* Be2Zn4Se2Te3S (space group Cm): r²SCAN cell volume 553.1 Å³, number of atoms in the cell 24, volume per atom 23.05 Å³
* Mg2PbP2 (space group P-3m1): r²SCAN conventional cell volume (Z = 1) 113.7 Å³
* Ti2MnFePt4 (space group Cmmm): PET-OMat-S (machine-learned potential) volume of the conventional unit cell (16 atoms) 232.6 Å³
* zinc-blende indium(III) phosphide: LDA cell volume (8 atoms) 200.9 Å³